Formula, Space group, Case, Functional, Remark, Result
berlinite (AlPO4), -, H interstitial defect (H_i), r²SCAN with HSE06 band edges, -, "zero-phonon line (ZPL) for hole capture at q = -1 4.51 eV; relaxation energy for hole capture in charge state -1 2.29 eV; average phonon energy for hole capture in charge state -1 75 meV; lower limit of the Huang-Rhys parameter for hole capture at q = -1 30.7; ΔE_b (classical, nonradiative hole capture, q = -1) 0.54 eV; peak emission energy E_em for hole capture at charge -1 (if radiative) 2.23 eV"
ordered ZnTe0.5Se0.5, P-4m2, F dopant on a Se site (FSe), r²SCAN+rVV10 with HSE06 band edges, -, ZPL of the conduction-band-to-defect transition (initial charge state 0) 1.08 eV; mean phonon energy ħω for electron capture at q = 0 10 meV; classical ΔE_b for nonradiative electron capture at charge 0 0.00 eV
La3Pd6Ag2, Im-3m, -, r²SCAN, -, real part of the dielectric function at 633 nm -0.83; absorptive part ε_2 of the complex permittivity for 633 nm light 23
Fe/BP (110), -, -, r²SCAN with HSE06 band edges, this method failed a lab check: a barrier's change between two contacts on one III–V crystal; this method failed a lab check: a barrier's change between two nitrides or other such compounds on Si or Ge, Schottky barrier Φ_n 1.03 eV; Schottky barrier Φ_p 0.92 eV
Zn3BiI3, Pm, -, HSE, -, calculated energy gap 0.99 eV
HfPd14Ag, P4/mmm, "neutral Hf antisite on the Pd site (HfPd) (site 2 of 5), 32-atom cell", r²SCAN, -, mean outward NN displacement Δr around the defect -0.016 angstrom; largest atomic shift in the host crystal 0.022 angstrom
C10H12S4, P-1, -, r²SCAN+rVV10, -, C45 1.3 GPa; C46 6.1 GPa; C56 0.8 GPa
chalcopyrite MnGeP2, -, -, revPBE, -, μ_spin(Mn) 3.60 Bohr magnetons
rhombohedral perovskite CsGeI3, -, -, r²SCAN+rVV10, -, C11 29.7 GPa; C12 8.5 GPa; C13 7.9 GPa; C33 19.8 GPa; C44 8.9 GPa; C14 2.3 GPa
RbHPO3F, P2_1/c, -, HSE, -, calculated lowest direct bandgap 7.15 eV; calculated fundamental gap including spin–orbit effects 7.15 eV
ordered ZnSe0.25S0.75, R3m, "S antisite on the Zn site (SZn), site 3a at 0 0 0.5", r²SCAN with HSE06 band edges, further charges may be stable, emission linewidth at 300 K for hole capture by the -1 charge state 0.52 eV
RhPd5Au6, Immm, -, r²SCAN, -, density of states at the Fermi level with spin-orbit coupling 0.75 per eV per atom
RbCsMgBr4, I4mm, -, GGA-PBEsol, -, volume per atom 34.7 Å³ per atom
La2CdIn, Fm-3m, -, r²SCAN, -, density of states at the Fermi level 0.56 per eV per atom
scheelite-type SrCrO4, -, p-type conduction, HSE06 + spin-orbit coupling, -, Seebeck coefficient at 600 K and a carrier concentration of 1e+18 cm⁻³ 814 uV/K; Seebeck coefficient at 600 K and a carrier concentration of 1e+19 cm⁻³ 616 uV/K; Seebeck coefficient at 600 K and a carrier concentration of 1e+20 cm⁻³ 418 uV/K; Seebeck coefficient at 600 K and a carrier concentration of 1e+21 cm⁻³ 223 uV/K
β-Mg2Si, -, "Mg diffusion via vacancies, ion charge: 2, path: the easiest", r²SCAN on a learned potential's paths, -, activation energy for migration 0.53 eV
Fm-3m Ca(100) on P2/c InNbO4(110), -, -, r²SCAN+rVV10 with HSE06 band edges, this method failed a lab check: a barrier's change between two metals on one substrate, Schottky barrier Φ_n 0.404 eV; Schottky barrier Φ_p 4.47 eV
CaPS3, R-3, "nanosheet, 1 layer", HSE06+D3, -, energy of cleavage 0.18 J m-2
double perovskite Sr2YSbO6, -, "missing O atom (VO), site 4e at 0.19 0.02 0.27", r²SCAN with HSE06 band edges, further charges may be stable, "spectral width of the emission at T = 300 K (e⁻ capture, initial q = +1) 0.71 eV"
Ca2NiIn2, C2/m, -, r²SCAN, -, bare plasma frequency ω_pl 3.66 eV; square root of the mean-square Fermi velocity 4.61 ×10⁵ m/s; ρ_0λ product 18.7 ×10⁻¹⁶ Ω m²; lowest free-carrier plasma energy 2.42 eV; largest principal plasma frequency 4.97 eV; resistivity × MFP along the best axis 11.1 ×10⁻¹⁶ Ω m²
Nb3V2W4, P-3m1, -, r²SCAN, -, electric field gradient (EFG) V_zz at vanadium nuclei 0.63 ×10²¹ V/m²; V quadrupolar asymmetry parameter η_Q 0.00; magnitude of the V quadrupole coupling constant 0.794 MHz; maximum vanadium nuclear quadrupole resonance (NQR) frequency 0.170 MHz
SrB2S4, P2_1/c, "Si dopant on a B site (SiB), site 4e at 0.47 0.58 0.57, in the growth that favours it most", r²SCAN with HSE06 band edges, -, defect formation energy E^f for a mid-gap Fermi level 1.15 eV
Ba2Al, P-62m, "(10-10) face, 22.7 Å film", LDA, doubtful: it includes the strain energy of another functional's geometry, E_surf 0.66 J m-2
Ta3W4C3, I4/mmm, "(001) surface, slab: large", the study of adsorption in BEEF-vdW (on RPBE's structures), -, σ_BEEF-vdW(ΔE_ads(H)) 0.09 eV